DFT results

When orthorhombic Cd1 Cs1 Se3 Tb1 (Cmcm) is calculated with r2SCAN+rVV10, the electron effective mass m* is 0.57 m₀.
We ran r2SCAN+rVV10 on triclinic Co1 I10 Y6 (P-1) and found that its electron effective mass m* is 11.00 m₀.
When trigonal As1 B6 P2 Sb3 (P3m1) is calculated with mTASK, the electron effective mass m* is 0.38 m₀.
We ran r2SCAN+rVV10 on orthorhombic Au1 Te3 Th1 Tl1 (Cmcm) and found that its electron effective mass m* is 0.89 m₀.